{"formula": "F6KPuSr", "sg": "No. 163", "case": "F 1s core level, reference: LiF, in space group 225", "xc": "r²SCAN", "XPS binding energy shift [eV]": 4.21, "core-level binding energy shift due to initial-state effects [eV]": 5.05, "final-state contribution to the CLS [eV]": -0.85}